We ran r2SCAN on Ca$_{3}$La$_{3}$Pt$_{4}$ (Amm2) and found that its Fermi-level DOS projected onto Ca 3d orbitals (per eV per Ca atom) is 0.49, its Fermi-level DOS projected onto La 5d orbitals (per eV per La atom) is 0.99, its Fermi-level DOS projected onto La 4f orbitals (per eV per La atom) is 0.11 and its Fermi-level DOS projected onto Pt 5d orbitals (per eV per Pt atom) is 0.13. We ran r2SCAN on Ba2LaPt (P4/nmm) and found that its Fermi-level DOS projected onto Ba 5d orbitals (per eV per Ba atom) is 0.63, its Fermi-level DOS projected onto La 5d orbitals (per eV per La atom) is 0.47, its Fermi-level DOS projected onto La 4f orbitals (per eV per La atom) is 0.059 and its Fermi-level DOS projected onto Pt 5d orbitals (per eV per Pt atom) is 0.041. We ran r2SCAN on ScMgAgAu (F$\bar{4}$3m) and found that its Fermi-level DOS projected onto Sc 3d orbitals (per eV per Sc atom) is 1.16, its Fermi-level DOS projected onto Ag 4d orbitals (per eV per Ag atom) is 0.056 and its Fermi-level DOS projected onto Au 5d orbitals (per eV per Au atom) is 0.074. When La$_{3}$P (Pnma) is calculated with r²SCAN+rVV10, the Fermi-level DOS projected onto La 5d orbitals (per eV per La atom) is 0.81, the Fermi-level DOS projected onto La 4f orbitals (per eV per La atom) is 0.085 and the Fermi-level DOS projected onto P 3p orbitals (per eV per P atom) is 0.087. When Zr$_{4}$Fe$_{2}$In$_{5}$ (P2/m) is calculated with r2SCAN, the Fermi-level DOS projected onto Zr 4d orbitals (per eV per Zr atom) is 0.59, the Fermi-level DOS projected onto Fe 3d orbitals (per eV per Fe atom) is 0.47, the Fermi-level DOS projected onto In 5s orbitals (per eV per In atom) is 0.025 and the Fermi-level DOS projected onto In 5p orbitals (per eV per In atom) is 0.26. We ran r²SCAN+U on Ca2MnAlO6 (P21/c) and found that its Fermi-level DOS projected onto Ca 3d orbitals (per eV per Ca atom) is 0.042, its Fermi-level DOS projected onto Mn 3d orbitals (per eV per Mn atom) is 0.016, its Fermi-level DOS projected onto Al 3p orbitals (per eV per Al atom) is 0.008 and its Fermi-level DOS projected onto O 2p orbitals (per eV per O atom) is 0.47. When Mg$_{2}$Pt$_{3}$Zn$_{2}$ (C2/m) is calculated with r2SCAN, the Fermi-level DOS projected onto Pt 5d orbitals (per eV per Pt atom) is 0.17 and the Fermi-level DOS projected onto Zn 3d orbitals (per eV per Zn atom) is 0.009. When La4PtAg3 (P4/mmm) is calculated with r2SCAN, the Fermi-level DOS projected onto La 5d orbitals (per eV per La atom) is 1.13, the Fermi-level DOS projected onto La 4f orbitals (per eV per La atom) is 0.13, the Fermi-level DOS projected onto Pt 5d orbitals (per eV per Pt atom) is 0.25 and the Fermi-level DOS projected onto Ag 4d orbitals (per eV per Ag atom) is 0.073. When NiCu$_{2}$Al$_{6}$ (Immm) is calculated with r2SCAN, the Fermi-level DOS projected onto Ni 3d orbitals (per eV per Ni atom) is 0.29, the Fermi-level DOS projected onto Cu 3d orbitals (per eV per Cu atom) is 0.057 and the Fermi-level DOS projected onto Al 3p orbitals (per eV per Al atom) is 0.33. When Y$_{2}$AuGa$_{3}$ (P3m1) is calculated with r2SCAN, the Fermi-level DOS projected onto Y 4d orbitals (per eV per Y atom) is 0.34, the Fermi-level DOS projected onto Au 5d orbitals (per eV per Au atom) is 0.048, the Fermi-level DOS projected onto Ga 4s orbitals (per eV per Ga atom) is 0.019 and the Fermi-level DOS projected onto Ga 4p orbitals (per eV per Ga atom) is 0.12. We ran r2SCAN on YCo$_{2}$Ga (R$\bar{3}$m) and found that its Fermi-level DOS projected onto Y 4d orbitals (per eV per Y atom) is 0.52, its Fermi-level DOS projected onto Co 3d orbitals (per eV per Co atom) is 0.52, its Fermi-level DOS projected onto Ga 4s orbitals (per eV per Ga atom) is 0.015 and its Fermi-level DOS projected onto Ga 4p orbitals (per eV per Ga atom) is 0.28. We ran r2SCAN on V2In (I4/mmm) and found that its Fermi-level DOS projected onto V 3d orbitals (per eV per V atom) is 1.49, its Fermi-level DOS projected onto In 5s orbitals (per eV per In atom) is 0.027 and its Fermi-level DOS projected onto In 5p orbitals (per eV per In atom) is 0.18. When InTaI$_{6}$ (C2/m) is calculated with r²SCAN+rVV10, the Fermi-level DOS projected onto In 5s orbitals (per eV per In atom) is 0.025, the Fermi-level DOS projected onto In 5p orbitals (per eV per In atom) is 0.012, the Fermi-level DOS projected onto Ta 5d orbitals (per eV per Ta atom) is 0.21 and the Fermi-level DOS projected onto I 5p orbitals (per eV per I atom) is 0.013. We ran r2SCAN on CrRh2Pt3 (Fddd) and found that its Fermi-level DOS projected onto Cr 3d orbitals (per eV per Cr atom) is 0.99, its Fermi-level DOS projected onto Rh 4d orbitals (per eV per Rh atom) is 1.34 and its Fermi-level DOS projected onto Pt 5d orbitals (per eV per Pt atom) is 0.96. When Au$_{6}$Zn$_{12}$Sn (R$\bar{3}$m) is calculated with r2SCAN, the Fermi-level DOS projected onto Au 5d orbitals (per eV per Au atom) is 0.042, the Fermi-level DOS projected onto Zn 3d orbitals (per eV per Zn atom) is 0.006, the Fermi-level DOS projected onto Sn 5s orbitals (per eV per Sn atom) is 0.013 and the Fermi-level DOS projected onto Sn 5p orbitals (per eV per Sn atom) is 0.69. When Sr$_{3}$Ag$_{9}$Ga$_{2}$ (Immm) is calculated with r2SCAN, the Fermi-level DOS projected onto Sr 4d orbitals (per eV per Sr atom) is 0.48, the Fermi-level DOS projected onto Ag 4d orbitals (per eV per Ag atom) is 0.043, the Fermi-level DOS projected onto Ga 4s orbitals (per eV per Ga atom) is 0.059 and the Fermi-level DOS projected onto Ga 4p orbitals (per eV per Ga atom) is 0.90.